Calculated properties

Experiment gives PbI2 (P-3m1) a cohesive energy of 139.7 kcal/mol, or 2.019 eV per atom. Experiment gives PbI2 (hexagonal, layered, P-3m1) a density of 6.2 g/cm³. With r²SCAN+rVV10, we obtain for PbI₂ in Pmmn a theoretical density of 5.92 g/cm^3, a formation energy ΔEcp relative to the most competing phases of 43 meV atom⁻¹ and an energy of cohesion of 2.69 eV atom⁻¹.